DFT results

WC gives ordered W$_{0.5}$Mo$_{0.5}$O$_3$ [P2$_1$] a volume of the conventional unit cell (16 atoms) of 215.1 Å³.

PBEsol predicts that TiHfGaAl [Pmmm] has a unit cell volume of 66.80 Å³, a number of formula units Z of 1 and a volume per atom of 16.70 Å³.

r2SCAN+rVV10 predicts that KSrCl$_3$ [R$\bar{3}$] has a unit cell volume (hexagonal axes) of 988.2 Å³ and a number of atoms in the cell of 30.

r²SCAN gives GaSi$_{64}$ [P$\bar{4}$3m] a conventional cell volume (Z = 1) of 1302 Å³ and a volume per atom of 20.03 Å³.

MACE-MPA-0+D3(BJ) (machine-learned potential) gives HfS [I41md] a cell volume V (8 atoms) of 134.6 Å³ and a volume per atom of 16.82 Å³.

r²SCAN gives InAl4P5 [I-4] a volume of the unit cell of 429.1 Å³, a number of atoms in the cell of 20 and a volume per atom of 21.45 Å³.

r²SCAN gives Ba$_2$NbSnO$_6$ [P4/mmm] a cell volume V of 141.0 Å³ and a number of atoms in the cell of 10.

PBEsol gives MnFePtNi9 [Amm2] a unit-cell volume of 265.3 Å³, a number of atoms in the cell of 24 and a volume per atom of 11.05 Å³.

r²SCAN predicts that Sc$_2$BeBC$_2$ [Imm2] has a volume of the conventional unit cell (Z = 2) of 114.1 Å³.

r²SCAN predicts that Na$_2$SeCl$_2$Br$_4$ [I4/m] has a volume of the conventional unit cell (18 atoms) of 507.1 Å³.

r²SCAN gives In2GeSe [I-42d] a unit-cell volume of 474.1 Å³ and a number of formula units Z of 4.

r2SCAN+SOC gives YbIn3 [Pm-3m] a conventional cell volume of 97.05 Å³, a number of formula units Z of 1 and a volume per atom of 24.26 Å³.